Compound & Space group & Case & Theory & Remark & Result \\
\hline
Pb$_{2}$Hg$_{2}$SeTe$_{3}$ & R-3m & - & LDA & - & atomic volume 28.0 Å³/atom \\
CoPt$_{2}$(110) & I4/mmm & t$_{film}$ = 9.6 Å & r²SCAN & - & density of electronic states g(E) within roughly 0.2 eV on either side of the Fermi level 0.823 states/eV per atom; spin polarization near the Fermi level -50.70 %; maximum local spin moment 2.316 μ_B \\
Cd$_{4}$SeS$_{3}$(100) & P-43m & - & r²SCAN & - & surface energy 0.57 J/m^2 \\
Pr$_{2}$Ta$_{2}$O$_{7}$Cl$_{2}$ & C2/m & 300 K & r²SCAN & - & third-order force as a percentage of the second-order force for classical thermal displacements 13; 100 × τ$_{4ph}$⁻¹/τ$_{total}$⁻¹ for heat-carrying modes 5; percent of lattice heat conduction due to interband phonon tunneling 5 \\
Cu3Ag3Al2 & P-62m & - & EAM (force field) & - & lowest q = 0 optical phonon frequency ν$_{opt}$ (minus sign if imaginary) 41.26 cm-1 \\
c-In$_{2}$O$_{3}$ & - & F$_\text{i}$–F$_\text{O}$ center & HSE06 & F_i can rearrange into a lower defect & complex binding energy (isolated defects minus complex) for F$_\text{O}^{•}$ + F$_\text{i}^{×}$ → (F$_\text{O}$-F$_\text{i}$)$^{•}$ 0.20 eV; complex binding energy (isolated defects minus complex) for F$_\text{O}^{•}$ + F$_\text{i}$′ → (F$_\text{O}$-F$_\text{i}$)$^{×}$ 0.87 eV \\
Ba$_{2}$RhZn$_{3}$Ge$_{4}$ & P-4m2 & - & r²SCAN & - & atomic volume 21.3 Å³/atom \\
SrNiCuAl$_{5}$ & Imm2 & - & r²SCAN & - & ε″ (interband, 3 eV) 19; ε″ (interband, 5 eV) 5.5 \\